DFT results

Task: estimate the DFT (PBEsol) result for OSi₆ (P3̄1c).
Answer: cell volume (14 atoms) 182.3 Å³ and volume per atom 13.02 Å³

Q: What does DFT (PBE) give for AuSn₂Zn₂ (Ccc2)?
A: The cell volume (Z = 4) is 441.3 Å³.

Task: estimate the r²SCAN+rVV10 result for Br₄RbTl (I4₁/a).
Answer: cell volume 890.9 Å³ and number of formula units Z 4

Task: estimate the r2SCAN meta-GGA result for NbPdZn₂ (P4/mmm).
Answer: cell volume 59.69 Å³, number of formula units Z 1 and volume per atom 14.92 Å³